Formula; Space group; Method; Remark; Result
MoPtS4; C2/m, #12; rev-vdW-DF2; -; "unit cell volume 222.2 Å³; number of atoms in the cell 12"
K4MgS8Ti3; R-3m, #166; r2SCAN; -; unit cell volume (hexagonal axes, Z = 3) 1023 Å³
AgBi11In20Se48; P1, #1; r²SCAN+rVV10; -; "unit cell volume 2278 Å³; number of atoms in the cell 80; volume per atom 28.48 Å³"
Mn(NO3)2; Pa-3; r²SCAN+U; -; "unit cell volume 450.0 Å³; number of formula units Z 4; volume per atom 12.50 Å³"
CuHg2BSe4; I-42m; r2SCAN; -; "unit cell volume 362.7 Å³; number of formula units Z 2"
C2Mn17Sm2; C2/m, #12; PBE; -; "unit cell volume 528.4 Å³; number of atoms in the cell 42; volume per atom 12.58 Å³"
hcp cobalt; P63/mmc, #194; MACE-MPA-0 (machine-learned potential); -; "unit cell volume 21.73 Å³; number of atoms in the cell 2"
Ti3Co5B2; P4/mbm; r2SCAN; -; "unit cell volume (Z = 2) 216.4 Å³; volume per atom 10.82 Å³"
Ge2Mn2Th; I4/mmm, #139; r2SCAN; -; unit cell volume (Z = 2) 188.6 Å³
B4Co5U2; Fmmm, #69; r2SCAN; -; "unit cell volume 484.9 Å³; number of formula units Z 4; volume per atom 11.02 Å³"
AlInS5Te; P1, #1; PET-MAD-S 1.6 (machine-learned potential); doubtful: this method may have relaxed the cell to another structure than the given one; "unit cell volume 219.8 Å³; number of formula units Z 1; volume per atom 27.48 Å³"
PbTaCSn; P3m1; LDA; -; "unit cell volume 244.5 Å³; number of formula units Z 3"
Ca6CTeCl6; P4/mmm; PET-OMat-S (machine-learned potential); -; "unit cell volume (14 atoms) 379.8 Å³; volume per atom 27.13 Å³"
Sr3Al2P4; C2/c; r2SCAN; -; "unit cell volume 897.8 Å³; number of formula units Z 4; volume per atom 24.94 Å³"
LaMnN2; Pmmn, #59; r2SCAN; -; "unit cell volume (8 atoms) 107.4 Å³; volume per atom 13.43 Å³"
MnPt10W; C2/m, #12; HSEsol; not the ground state; "unit cell volume 354.8 Å³; number of formula units Z 2"